DFT results

La4Bi2O9 (space group P1, triclinic) by r²SCAN (remark: signs depend on the cell's orientation) -> d21 3.2 pC/N, d22 -8.3 pC/N, d23 -1.2 pC/N, d24 5.5 pC/N, d25 60.4 pC/N, d26 -27.6 pC/N
NaYMgWO6 (space group P2_1, monoclinic) by r²SCAN (remark: signs depend on the cell's orientation) -> d34 6.7 pC/N, d36 -0.2 pC/N